Simulation summary

Task: estimate the HSE06 result for Sr2Zn3O5 (strontium zinc oxide) [Immm].
Answer: cell volume (20 atoms) 259.6 Å³

Q: What does LDA give for the K-Ca-Bi compound KCaBi [P4/nmm]?
A: The cell volume (6 atoms) is 224.6 Å³.

Task: estimate the PBE+U result for Sr3BVO7 [P63mc].
Answer: cell volume 369.4 Å³, number of formula units Z 2 and volume per atom 15.39 Å³

Q: What does PBE give for Pd2GeSi [P21/m]?
A: The cell volume (8 atoms) is 127.1 Å³.

Task: estimate the r²SCAN+rVV10 result for Al8SbAs7 [F-43m].
Answer: cell volume 1503 Å³ and number of formula units Z 4

Q: What does r²SCAN+rVV10 give for the Y-Ni-Ag compound Y3NiAg2 [C2/m]?
A: The cell volume (Z = 2) is 263.6 Å³.

Task: estimate the r2SCAN result for LiCN [P63mc].
Answer: cell volume 92.40 Å³ and number of atoms in the cell 6

Task: estimate the r2SCAN result for the La-Mg-Ni-Zn compound LaMgNiZn2 [Imm2].
Answer: cell volume (10 atoms) 194.4 Å³

Q: What does PBE give for NdMg2 [Fd-3m]?
A: The cell volume is 654.0 Å³ and the number of formula units Z is 8.

Task: estimate the PBEsol result for Ta2Se [P4/nmm].
Answer: cell volume (6 atoms) 111.2 Å³

Q: What does vdW-DF-C09 give for CaCuAlSb2 [P3m1]?
A: The cell volume is 128.0 Å³ and the number of atoms in the cell is 5.

Q: What does r2SCAN give for EuInGeH [P3m1]?
A: The cell volume is 83.16 Å³ and the number of atoms in the cell is 4.